Simulation summary

Within r²SCAN, Pb5SnS6 in P-3m1, No. 164 is found to have a minimum optical phonon frequency ω_min at the Γ point (imaginary modes negative) of -38.24 cm-1.
C10H14Cl2N2O2Pd in P-1, No. 2 was studied in r2SCAN+rVV10, where its me* (5° from [111]) equals 4.7 m0 and its me* (10° from [11−1]) equals 6.9 m0.
CaIn5O8 in F-43m, No. 216 (P = 5 GPa) was studied in PBEsol, where its electronic DOS in a window of about ±0.4 eV centered on the Fermi energy equals 0.083 states/eV per atom.
Within r²SCAN, KErP2S7 in P21/c, No. 14 is found to have an electronic dielectric constant of 4.59, a phonon contribution to the static permittivity of 3.95, an optical refractive index of 2.14, an optical anisotropy Δn of 0.280, a reflectance R (hν < Eg) of 0.132 and an electronic polarizability of 34.5 Å³ per formula unit.
LaMgNiCd in Cmc21, No. 36 was studied in r²SCAN, where its maximum ρλ over the transport axes equals 32.6 ×10⁻¹⁶ Ω m².
Hf2MoMn3 in R-3m, No. 166 was studied in r²SCAN (remark: metallic, and in good metals electrons carry most of the heat), where its B/G ratio equals 1.89, its longitudinal sound velocity vL equals 4.88 km s⁻¹, its transverse speed of sound equals 2.72 km s⁻¹, its average sound velocity equals 3.02 km s⁻¹, its Debye temperature equals 361 K and its amorphous limit of the lattice thermal conductivity equals 0.92 W/mK.
Free carriers (electrons) in KZnAs in P63/mmc, No. 194 was studied in r2SCAN with spin–orbit coupling, where its largest ratio of power factor to scattering time at 300 K equals 2.9 ×10¹⁰ W/(m K² s) and its largest ratio of power factor to scattering time at 900 K equals 41 ×10¹⁰ W/(m K² s).
Within r²SCAN, TaVC in P3m1 is found to have a ⟨V_Bader⟩(Ta) of 15.3 Å^3, a ⟨V_Bader⟩(V) of 10.9 Å^3 and a ⟨V_Bader⟩(C) of 10.9 Å^3.
Within r²SCAN, Ti2CoAl in F-43m (remark: doubtful; without LO-TO splitting) is found to have a highest optical phonon frequency at Γ of 343 cm-1.
Within HSE06, Ge on Si's site next to Mg on Si's site in beta-Si3N4 in P63/m (remark: the host may rearrange around Ge_Si–Mg_Si(+1); shallow levels aren't counted) is found to have a q_max (most positive stable charge) of 1 e.
LiZr2N3 in Cmcm, No. 63 was studied in phonons at Γ and the response to a field (r2SCAN), where its relative permittivity εr (static, AMSET input) equals 24.0 and its effective polar optical phonon energy equals 79 meV.
Within r2SCAN+D3(BJ), Sn7GeAs8Se8 in P2, No. 3 (P = 2 GPa) is found to have a volume per atom of 26.8 Å³/atom.